Simulation summary

| Compound | Symmetry | Method | Remark | Result |
|---|---|---|---|---|
| orthorhombic PtZnGa | Pnma | r2SCAN | - | unit cell volume 183.0 Å³; number of atoms in the cell 12 |
| BaGeCO | P3m1 | PBE+D3(BJ) | - | unit cell volume 70.76 Å³; number of formula units Z 1; volume per atom 17.69 Å³ |
| trigonal Sc₂InY₃Al₆N₁₂ | P31m | PET-OMAD-S+D3(BJ) (machine-learned potential) | - | unit cell volume (24 atoms) 311.8 Å³ |
| orthorhombic Ca₂AgAuCu₂Si₄ | C222 | HSE06 | - | cell volume V (20 atoms) 354.8 Å³ |
| monoclinic Ti₃Pt₂Ni | P2₁/m | EAM (force field) | doubtful: it relaxed to a cell whose proportions differ from the given one's by over 8% | unit cell volume (Z = 2) 185.4 Å³; volume per atom 15.45 Å³ |
| hexagonal NbNiGe | P6̄2m | PET-OMat-S (machine-learned potential) | - | conventional cell volume (Z = 3) 131.0 Å³ |
| monoclinic Co₂Hf₃Si₄ | C2/m | HSE06 | - | unit cell volume 266.0 Å³; number of formula units Z 2 |
| monoclinic Ca₂PdPtH₈ | C2/m | PET-OMAD-S (machine-learned potential) | doubtful: it relaxed to a cell whose proportions differ from the given one's by over 8% | conventional cell volume 248.9 Å³; number of formula units Z 2 |
| trigonal AlVO₄ | P3₁21 | r2SCAN | - | unit cell volume (Z = 3) 279.0 Å³ |
| Sr2Ir | I4/mcm | r2SCAN | - | cell volume V 362.7 Å³; number of formula units Z 4 |
| hexagonal BaLa₃Se₄ | P6₃/mmc | r²SCAN+rVV10 | - | unit cell volume (Z = 2) 475.2 Å³ |
| cubic BaTiS₃ | Pm3̄m | PBEsol | - | unit cell volume 108.3 Å³; number of atoms in the cell 5 |
| tetragonal V₄Mn | I4/m | PBEsol | - | volume of the unit cell (10 atoms) 122.9 Å³; volume per atom 12.29 Å³ |
| LiZrNO | P-6m2 | SCAN | - | unit-cell volume 48.43 Å³; number of formula units Z 1 |
| Sc2Hf3ZrZn6 | I4mm | HSE06 | - | volume of the conventional unit cell (24 atoms) 439.9 Å³; volume per atom 18.33 Å³ |
| tetragonal Hf₂PdH₂ | I4/mmm | PBEsol | - | unit cell volume (Z = 2) 122.0 Å³ |
| monoclinic CoZnO₂ | Cm | MACE-MPA-0 (machine-learned potential) | - | cell volume V 98.99 Å³; number of atoms in the cell 8; volume per atom 12.37 Å³ |
| tetragonal YBiO₄ | P4/nbm | r²SCAN+rVV10 | - | volume of the unit cell 155.6 Å³; number of formula units Z 2 |
| triclinic Li₃MgNi₃O₈ | P1 | r²SCAN+U | - | unit cell volume 133.2 Å³; number of formula units Z 1; volume per atom 8.880 Å³ |
| triclinic Sm₂Cu(SO₄)₂(TeO₃)₂ | P1̄ | r2SCAN | - | unit cell volume 289.8 Å³; number of formula units Z 1 |
| Cs2CaMgF6 | Pm-3m | r²SCAN+rVV10 | - | unit cell volume 649.2 Å³; number of formula units Z 4 |
| Sc6CoRh2 | Fmmm | r2SCAN | - | cell volume (36 atoms) 703.1 Å³ |
| tetragonal CaSiP₂ | I4̄2d | r2SCAN | - | cell volume 346.6 Å³; number of atoms in the cell 16 |
| orthorhombic Sb₂TeS₂ | Pnma | r²SCAN+rVV10 | - | unit cell volume 552.2 Å³; number of atoms in the cell 20 |